Simulation summary

Sr2Cu(OH)6 (space group P21/c) | r2SCAN | gap slope with pressure -0.2 meV/GPa | theoretical gap slope with log volume 0.01 eV | theoretical least direct gap slope with log volume 0.06 eV | log moment slope with log volume 0.07 | hydrostatic bulk modulus 62.8 GPa